Simulation summary

Q: What does r2SCAN give for Al2Ge2O7 [Fd-3m]?
A: The E_form is -2.18 eV per atom.

Q: What does HSE06 give for α-Zn3(PO4)2 [C2/c, no. 15]?
A: The computed E_g^dir is 5.58 eV.